When tetragonal Ba2CaSi4B2O14 (I-42m, No. 121) (temp. 300 K) is calculated with DFT (r2SCAN), the κ_ph ∥ a is 1.9 W/(m·K) and the κ_L along b is 1.9 W/(m·K). We ran DFT (r2SCAN) on HfZrC2 (R-3m) and found that its ħΩ_p is 3.4 eV, its rms Fermi velocity is 0.69 ×10⁶ m/s, its Allen–Dynes logarithmically averaged phonon energy is 40 meV, its α²F(ω)/ω-weighted RMS phonon energy is 51 meV, its EPC constant λ × second moment of the phonon energy ⟨ω²⟩ is 500 meV² and its phonon energy ħω where cumulative λ(ω) reaches λ/2 is 56 meV. When monoclinic Y-Pt compound Y2Pt3 (C2/m, No. 12) is calculated with DFT (r2SCAN), the bare plasma frequency ω_pl is 3.63 eV, the RMS Fermi velocity is 4.49 ×10⁵ m/s, the figure of merit ρ_0λ is 18.1 ×10⁻¹⁶ Ω m², the minimum plasma frequency is 3.17 eV, the ω_p,max is 3.96 eV and the resistivity–mean free path product along the best axis is 16.3 ×10⁻¹⁶ Ω m². When BaHf4(PO4)6 (R-3) is calculated with DFT (r2SCAN), the E_hull is 0.0 meV atom⁻¹, the cohesive energy (E_coh) is 6.38 eV per atom, the ρ is 4.58 g/cm3 and the formation energy with SOC is -3.063 eV per atom.